Simulation summary

Within HSE06 hybrid DFT, FePt2Ni8 (space group C2/m) is found to have a calculated band gap of 0.00 eV. Within HSE06 hybrid DFT, trigonal B2MoS4 (space group P-3m1, trigonal) is found to have a calculated band gap of 1.66 eV. Within HSE06 hybrid DFT, monoclinic CaO5PbSi (space group C2/c, monoclinic) is found to have a calculated band gap of 3.33 eV. Within HSE06 hybrid DFT, trigonal Br6KLiRu (space group P312, trigonal) is found to have a calculated band gap of 1.57 eV. Within HSE06 hybrid DFT, tetragonal Al2CuNiTi2Zn2 (space group P-4m2, tetragonal) is found to have a calculated band gap of 0.00 eV. Within DFT-LDA, 2H beta-GaSe is found to have a calculated band gap of 0.79 eV. Experimentally, GaSe (P63/mmc) has a band gap of 2.09 eV (hexagonal). the rhombohedral Cd3Hg2SeTe4 (11-20) surface (space group R3m, rhombohedral) (d_slab = 9.1 Å) was studied in r²SCAN+D3(BJ)-ATM, where its calculated band gap equals 1.40 eV. Within HISS, monoclinic Br2HgI2Ti2 (space group C2/m, monoclinic) is found to have a calculated band gap of 0.40 eV. Within r²SCAN+D3(BJ), La4In2O (space group I4/mmm) is found to have a calculated band gap of 0.00 eV. trigonal MgO8Zn7 (space group P3m1, trigonal) was studied in HSE06 hybrid DFT, where its calculated band gap equals 2.80 eV. cubic BaCl8Fr6 (space group Fm-3m, cubic) was studied in HSE06 hybrid DFT, where its calculated band gap equals 5.71 eV. Within QSGW, MoSi2-type Al2Os is found to have a calculated band gap of 0.46 eV. Y2Mn2Ga2B (space group C2/m) (-0.5% biaxial strain in the (100) plane) was studied in DFT (PBEsol), where its calculated band gap equals 0.00 eV. LaCr4N4 (space group I4/m) was studied in HSE06 hybrid DFT, where its calculated band gap equals 0.00 eV. Within DD-r²SCANH with spin-orbit coupling, orthorhombic Be2CuN5P2 (space group Cmc21, orthorhombic) is found to have a calculated band gap of 5.07 eV. tetragonal Ag4GaSc5 (space group P4/mmm, tetragonal) was studied in r2SCAN meta-GGA, where its calculated band gap equals 0.00 eV. CaPb2CdTe2O12 (space group P-3) was studied in HSE06 hybrid DFT, where its calculated band gap equals 2.80 eV. monoclinic K2O5Si2 (space group Cc, monoclinic) was studied in DFT (PBE), where its calculated band gap equals 4.34 eV. Within QSGW with the vertex, cubic HgIn2S4 (space group Fd-3m, cubic) (based on the r2SCAN crystal structure) is found to have a calculated band gap of 1.62 eV. In experiments on it, the band gap is 2.0 eV (spinel, 300 K, direct, optical). Within r²SCAN+rVV10, C13H17ClN4O (space group P-1) is found to have a calculated band gap of 2.75 eV. monoclinic N6Na3Nb2Pa (space group C2/m, monoclinic) was studied in HSE06 hybrid DFT, where its calculated band gap equals 2.25 eV. Within HSE06 hybrid DFT, TaF5 (space group C2/c) is found to have a calculated band gap of 7.30 eV. monoclinic AgBeCl3 (space group P21/c, monoclinic) was studied in r²SCAN+rVV10, where its calculated band gap equals 3.64 eV. Within HSE06 hybrid DFT, Li4CeCu3F12 (space group Im-3) is found to have a calculated band gap of 0.00 eV.